| Formula | Symmetry | Method | Result |
|---|---|---|---|
| Lu3NiRhIn4 | P-6 | r2SCAN+rVV10 | unit cell volume 186.7 Å³; number of formula units Z 1 |
| CsGaBr3 | C2/m | r2SCAN | unit cell volume (Z = 4) 794.3 Å³ |